crystal	space group	method	result
W2CoPd2Si4	P3m1	SOGGA11	unit cell volume 140.2 Å³; number of atoms in the cell 9
hexagonal Be3N2	-	r2SCAN	unit cell volume 67.80 Å³; number of formula units Z 2; volume per atom 6.780 Å³
In4GaN3As2	R3m	PET-MAD-S 1.6 (machine-learned potential)	unit cell volume (hexagonal axes, Z = 3) 575.3 Å³
Au2Al	Cmc21	r2SCAN	unit cell volume (Z = 4) 206.7 Å³
Heusler Ni2VGa	-	r2SCAN	unit cell volume 189.3 Å³; number of atoms in the cell 16
C18H14O2S2	P-1	r2SCAN+D3(BJ)-ATM	unit cell volume (36 atoms) 371.6 Å³
tetragonal CuZr2	-	PBEsol	unit cell volume (Z = 2) 112.3 Å³
LiYSe2	I41/amd	r2SCAN+D4	unit cell volume 369.3 Å³; number of atoms in the cell 16
Rb2Ti2O5	C2/m	r2SCAN	unit cell volume (Z = 2) 298.8 Å³
K2Fe(CO3)2	C2/m	r2SCAN+U	unit cell volume 268.4 Å³; number of formula units Z 2
LaCrB4	Cmmm	OFR2	unit cell volume (24 atoms) 258.9 Å³; volume per atom 10.79 Å³
PtTe	P63/mmc	PBEsol	unit cell volume (Z = 2) 85.66 Å³; volume per atom 21.41 Å³
MAX-phase Ti2GaN	-	SOGGA	unit cell volume 100.7 Å³; number of formula units Z 2
Co2ZnGa5	P42/m	r2SCAN	unit cell volume 243.4 Å³; number of formula units Z 2
Mn5Co2Rh2Au4Si	Cmmm	r2SCAN	unit cell volume (Z = 2) 403.8 Å³
Ba3Ti3O6(BO3)2	P-62m	r2SCAN	unit cell volume (Z = 1) 255.8 Å³